Simulation summary

formula  space group  functional  distance to the convex hull [meV per atom]  cohesive energy Ec [eV/atom]  density of states at the Fermi level [per eV per atom]  band value of the electronic specific heat coefficient [mJ/(mol K²)]  ρ [g/cm3]
orthorhombic La2CuN  Cmcm  r2SCAN  47  4.95  0.67  6.28  6.90